| formula | space group | method | result |
|---|---|---|---|
| Sr2EuFeO5 | Fmmm | r²SCAN+U | electron effective mass along the a axis 12 m₀; electron effective mass along the b axis 16 m₀ |
| Sr6TeSe2S3 | C2/m, No. 12 | r²SCAN+rVV10 | electron effective mass along the b axis 0.39 m₀; electron mass 5° off the ab-plane normal 0.40 m₀; electron effective mass at 5° from the a axis 0.42 m₀ |
| LuB6O9(OH)3 | R3c | r2SCAN meta-GGA | electron effective mass in the ab plane 0.67 m₀; electron effective mass along the c axis 0.80 m₀ |
| Sr2CeHfAs4 | P2/m | r²SCAN+rVV10 | electron effective mass along the b axis 0.36 m₀; me* at 5° from [101] 0.49 m₀; me* at 7° from [10−1] 1.9 m₀ |
| tetragonal CaTiO3 | I4/mcm | r2SCAN meta-GGA | electron effective mass in the ab plane 1.2 m₀; electron effective mass along the c axis 0.56 m₀ |
| stibivanite-2O (VSb2O5) | - | r²SCAN+U | electron effective mass along the a axis 0.86 m₀; electron effective mass along the c axis 1.2 m₀; electron effective mass along the b axis 4.9 m₀ |
| K3Sm2TbTe6 | C2/m | r²SCAN+rVV10 | electron effective mass along the b axis 0.41 m₀; electron effective mass along the a axis 0.41 m₀; out-of-plane (⊥ ab) electron effective mass m* 0.72 m₀ |
| Ra3Fe2AmO9 | P-3m1 | r²SCAN+U | electron effective mass in the ab plane 12 m₀ |